Calculated properties

ThNBr (space group P4/nmm, No. 129) by r²SCAN → ω$_{max}$(Γ) with LO–TO splitting 634 cm^-1, lowest IR-active phonon frequency 70 cm^-1, static birefringence 2.17